First-principles data

r²SCAN predicts that Ba<sub>2</sub>Ca<sub>2</sub>SbBiSe [#107] has a unit cell volume (14 atoms) of 530.2 Å³ and a volume per atom of 37.87 Å³. r²SCAN predicts that perovskite LuGaO<sub>3</sub> [#62] has a unit cell volume of 213.2 Å³ and a number of atoms in the cell of 20. r²SCAN gives lithiated spinel LiTiO<sub>2</sub> a unit cell volume of 576.6 Å³ and a number of atoms in the cell of 64. SevenNet-l3i5 (machine-learned potential) gives Cs<sub>2</sub>MgPbSe<sub>4</sub> [#121] a unit cell volume of 587.7 Å³, a number of formula units Z of 2 and a volume per atom of 36.73 Å³. GGA-PBEsol gives CoPdSi2 [P21] a unit cell volume (Z = 2) of 97.43 Å³ and a volume per atom of 12.18 Å³. r²SCAN gives CdHg2Zn2Te5 [Imm2] a unit cell volume of 651.4 Å³ and a number of formula units Z of 2. GGA-PBEsol predicts that TiTaVN3 [Imm2] has a unit cell volume (Z = 2) of 114.0 Å³ and a volume per atom of 9.499 Å³. GGA-PBE predicts that SnGeO<sub>4</sub> [#65] has a unit cell volume of 135.8 Å³, a number of formula units Z of 2 and a volume per atom of 11.32 Å³. r2SCAN+rVV10 predicts that NbSiSe3 [R-3] has a unit cell volume (hexagonal axes, 30 atoms) of 692.4 Å³. r²SCAN predicts that Ca<sub>6</sub>SnS<sub>8</sub> [#225] has a unit cell volume (60 atoms) of 1456 Å³. GGA-PBEsol gives Nd<sub>2</sub>Cu<sub>2</sub>Cd [#71] a unit cell volume of 215.3 Å³ and a number of atoms in the cell of 10. r²SCAN predicts that scheelite SrWO<sub>4</sub> [#88] has a unit cell volume (Z = 4) of 352.1 Å³. r²SCAN predicts that Ce2NpO6 [P-3m1] has a unit cell volume of 120.1 Å³ and a number of atoms in the cell of 9. r²SCAN predicts that Cu<sub>4</sub>Zn<sub>5</sub> [#139] has a unit cell volume of 228.3 Å³, a number of formula units Z of 2 and a volume per atom of 12.68 Å³. r²SCAN gives CuAu<sub>3</sub>Ag<sub>2</sub>Zn<sub>8</sub> [#6] a unit cell volume (Z = 1) of 225.6 Å³ and a volume per atom of 16.11 Å³. r²SCAN predicts that Y5Ir3 [P4/ncc] has a unit cell volume of 756.5 Å³ and a number of formula units Z of 4.